| Formula | Symmetry | Method | Result |
|---|---|---|---|
| FeSi-type osmium monosilicide | P213 | r2SCAN meta-GGA | Froehlich coupling parameter of the electron polaron 0.411; electron polaron binding energy E_p 21 meV; effective mass of the electron polaron 1.9 mₑ; hole Fröhlich coupling constant 0.289; h⁺ polaron binding energy 15 meV; polaron effective mass m_p* (holes) 1.0 mₑ |
| Bi2(SO4)(TeO3)2 | C2/c | r2SCAN meta-GGA | Froehlich coupling parameter of the electron polaron 4.87; electron polaron binding energy E_p 223 meV; hole Fröhlich coupling constant 5.53; mean longitudinal optical phonon energy 43 meV |